Formula, Space group, System, Functional, Remark, Result
Ag2GeMgS4, "P-42m, tetragonal", -, DD-r2SCANH, -, calculated min. direct gap 1.960 eV
Al5As3Se3, "Cm, monoclinic", carriers: both, "PBEsol, with the gap widened to HSE06's", -, ion-clamped dielectric constant (Eg increased to the HSE06 value) 6.8; static relative permittivity εr with the bandgap opened to match HSE06 9.5
KO7Si2U, "P4/mbm, tetragonal", -, hybrid DFT (HSE06), -, largest magnitude of the magnetisation integrated over one U-centred atomic sphere 0.87 μ_B
film of cubic LaMg2 (100) on cubic NaF (100), -, -, r2SCAN+rVV10, -, shortest nearest-neighbour distance across the interface 2.11 Å; interface dipole potential 2.09 eV
TeZr, "P-6m2, hexagonal", -, HSE06 + SOC, -, ni at 300 K 1e+20 cm^-3; ni at 600 K 1.5e+20 cm^-3; ni at 900 K 2.3e+20 cm^-3
CaHf(BO3)2, R-3, -, r2SCAN shifted to the HSE06 gap, -, static refractive index n(0) 1.75; ε_inf 3.08; refractive index n (λ = 589 nm) 1.77; optical anisotropy Δn in the long-wavelength limit 0.068; Δn(589 nm) 0.071; Abbe number 61
CoRe2O8·4H2O, "P-1, triclinic", -, r2SCAN+U+rVV10, -, formation enthalpy -1.40 eV/atom
majindeite (Mg2Mo3O8), -, free holes, r2SCAN+U + SOC, "The holes are so heavy that they may hop rather than move in bands, which the calculation assumes", thermopower S with 1e+18 carriers/cm³ at 600 K 853 μV K⁻¹; thermopower S with 1e+19 carriers/cm³ at 600 K 654 μV K⁻¹; thermopower S with 1e+20 carriers/cm³ at 600 K 456 μV K⁻¹; thermopower S with 1e+21 carriers/cm³ at 600 K 255 μV K⁻¹
CuHg2Mg2S8Zn3, "Pm, monoclinic", on the lattice of Mg2Hg2Zn3CdS8, optB88-vdW, -, calculated VBM–CBM gap 0.00 eV
AsKO7P2, "P-1, triclinic", -, DFT (r2SCAN), -, crystal density 3.21 g cm⁻³; energy relative to competing phases 14 meV per atom; energy of cohesion 4.88 eV/atom
"film of tetragonal Sn (100) on bcc Cs (110), fit 2", -, -, r2SCAN+rVV10, -, work of separation 0.740 J m-2; shortest nearest-neighbour distance across the interface 3.54 Å; contact potential difference V_CPD 1.81 eV
ThRu4Sb12, Im-3, -, DFT (r2SCAN), -, cell volume per atom 23.8 A^3/atom